Simulation summary

## Ag2PtCl6 (Fm-3m)
HSE06 results
computed band gap: 2.7 eV

## Pt3IrB2 (Pm, #6)
r2SCAN results
computed band gap: 0.0 eV